Cd2ScPd2 [No. 12]
functional: r2SCAN+SOC
cell volume V (10 atoms): 178.6 Å³
volume per atom: 17.86 Å³

TiNiSb [P4/nmm]
functional: PBEsol
cell volume V: 97.28 Å³
number of formula units Z: 2

NaTl2InBr4 [P2/m]
functional: PBEsol
cell volume V (Z = 1): 263.2 Å³

Pb2ScO3F [No. 129]
functional: WC
cell volume V: 214.7 Å³
number of atoms in the cell: 14
volume per atom: 15.34 Å³